As2BGa (R3m) by HSE06 → unit cell volume (hexagonal axes) 216.6 Å³, number of formula units Z 3